Simulation summary

Cs3Rb3Te2Se4 (P-62m) / r2SCAN+rVV10 / 5p-projected electron count per Cs site in the occupied bands 6.0 / occupied Cs 5p band centre relative to the VBM -8.50 eV / 4p-projected electron count per Rb site in the occupied bands 6.0 / occupied Rb 4p band centre relative to the VBM -10.94 eV / 5s-projected electron count per Te site in the occupied bands 1.8 / occupied Te 5s band centre relative to the VBM -10.05 eV
In<sub>4</sub>BiP<sub>3</sub> (P-43m, cubic) / r2SCAN meta-GGA / atomic volume 28.6 A^3/atom
monoclinic gallium(III) sulfide / r2SCANh (remark: the highest of several in any direction) / zone-centre longitudinal optic mode frequency 441 cm^-1 [expt.: Ga2S3 (γ, F-43m): zone-centre LO phonon 10.8 THz, or 360 cm⁻¹ (298 K, infrared reflectivity)]
TaC (100)/SnO monolayer / r2SCAN+rVV10 with HSE06 band edges (remark: this method failed a lab check: a barrier's change between two contacts, against spectra) / Φ<sub>Bn</sub> 1.28 eV / Φ<sub>Bp</sub> 2.70 eV
BaSr2Sb2 (P-3m1) / DFT (PBEsol) / ΔE<sub>f</sub> -1.04 eV/atom
Ba<sub>2</sub>AgZn<sub>3</sub>In<sub>4</sub> (P-4m2, tetragonal) / r2SCAN meta-GGA / intraband plasma frequency 4.64 eV / Fermi velocity v<sub>F</sub> (rms) 6.73 ×10⁵ m/s / ρ<sub>0λ</sub> product 16.2 ×10⁻¹⁶ Ω m² / smallest principal plasma frequency 4.00 eV / highest plasma frequency ω<sub>p</sub> in any direction 4.93 eV / resistivity–mean free path product along the best axis 14.0 ×10⁻¹⁶ Ω m²
Na<sub>2</sub>Ca<sub>3</sub>Si<sub>3</sub>O<sub>10</sub> (C2/c, monoclinic), at 600 K / r2SCAN meta-GGA / lattice heat conductivity 2.5 W m⁻¹ K⁻¹ / isotopically pure lattice thermal conductivity 2.5 W m⁻¹ K⁻¹ / lattice thermal conductivity at a grain size of 100 nm 2.1 W m⁻¹ K⁻¹ / lattice contribution to the thermal diffusivity 0.87 mm²/s / isochoric volumetric heat capacity 2.83 MJ/(m³ K) / anharmonic phonon line width in % of frequency (heat-capacity-weighted average) 4.4
(20-1) Cu<sub>2</sub>HfTe<sub>3</sub> surface (C2/m, monoclinic), terminated by Te over Te and Hf, from the bulk band edges / HSE06 hybrid DFT / VBM depth below vacuum 4.77 eV
melt-quenched amorphous Si<sub>0.53</sub>B<sub>0.36</sub>Zr<sub>0.11</sub>O<sub>1.82</sub> / r2SCAN+rVV10 (remark: a learned potential made the glass; the cells have voids; this method failed its lab check; its conductivities tend to be low) / k<sub>AF</sub> (T = 600 K) 0.876 W m⁻¹ K⁻¹
RbLuF<sub>4</sub> (Cmcm, orthorhombic) / r2SCAN meta-GGA / energy above hull (E<sub>hull</sub>) 53 meV/atom / cohesion energy 5.34 eV/atom / calculated density 4.75 g/cm3
MgAg<sub>6</sub>Zn<sub>5</sub> (Cmmm, orthorhombic) / r2SCAN meta-GGA / DOS at E<sub>F</sub> 0.23 per eV per atom
TlHg2AlCl4 (P1) / r2SCAN+rVV10 / density of states effective mass for electrons 1.0 m_0 / effective density of states for electrons at room temperature 2.6e+19 per cm³ / energy difference between the first and second conduction bands 0.68 eV / m<sub>h</sub>* 0.61 m_0 / hole DOS mass m<sub>dh</sub> 1.1 m_0 / N<sub>v</sub> at room temperature 2.9e+19 per cm³
C<sub>8</sub>H<sub>4</sub>Cr<sub>2</sub>O<sub>8</sub>P<sub>2</sub> (Cmce, orthorhombic) / LDA+U / electron band mass 3.77 m_0
Hf<sub>2</sub>CSe MAX phase, +1.6% biaxial strain in the (0001) plane / WC / average DOS within approximately ±0.2 eV of the Fermi level 0.181 states/eV per atom
Ta4Mn (I4/m) / r2SCAN meta-GGA / atomic volume 16.6 A^3/atom
LiCrSnF<sub>6</sub> (P312, trigonal) / HSE06 hybrid DFT / size of the largest magnetic moment inside any chromium atomic sphere 2.44 Bohr magnetons